DFT results

r²SCAN+rVV10 run on Cs3Bi2Br6Cl3 [P-3m1] finished: dE_g/dP = -113 meV/GPa, calculated band gap volume deformation potential = 1.97 eV, calculated dE_g^dir/d ln V = 1.72 eV, bulk modulus (K) = 17.5 GPa
r²SCAN+U run on Mn11Ta4O21 [P-3c1] finished: dE_g/dP = -27.5 meV/GPa, calculated band gap volume deformation potential = 4.23 eV, normalized volume derivative of the magnetic moment, (V/M)(dM/dV) = 0.11, bulk modulus (K) = 154 GPa
r²SCAN+U run on manganese tellurite (MnTeO3) [Pnma] finished: dE_g/dP = -30.2 meV/GPa, calculated band gap volume deformation potential = 2.58 eV, calculated dE_g^dir/d ln V = 2.41 eV, normalized volume derivative of the magnetic moment, (V/M)(dM/dV) = 0.09, bulk modulus (K) = 85.4 GPa
r2SCAN run on wurtzite-stannite copper cadmium germanium sulfide finished: dE_g/dP = 54.9 meV/GPa, calculated band gap volume deformation potential = -4.18 eV, calculated dE_g^dir/d ln V = -4.18 eV, bulk modulus (K) = 76.2 GPa
r2SCAN run on AgAlSi3O8 [P-1] finished: dE_g/dP = -9.7 meV/GPa, calculated band gap volume deformation potential = 0.71 eV, calculated dE_g^dir/d ln V = 0.96 eV, bulk modulus (K) = 73.3 GPa
r2SCAN run on half-Heusler NbIrSn finished: dE_g/dP = -0.6 meV/GPa, calculated band gap volume deformation potential = 0.10 eV, calculated dE_g^dir/d ln V = -0.11 eV, bulk modulus (K) = 187 GPa
r²SCAN+rVV10 run on SrTa2S6 [C2/m] finished: dE_g/dP = -57.0 meV/GPa, calculated band gap volume deformation potential = 2.63 eV, calculated dE_g^dir/d ln V = 1.86 eV, bulk modulus (K) = 46.0 GPa
r2SCAN run on Sr2Hf7O16 [R-3] finished: dE_g/dP = 14.7 meV/GPa, calculated band gap volume deformation potential = -2.90 eV, bulk modulus (K) = 198 GPa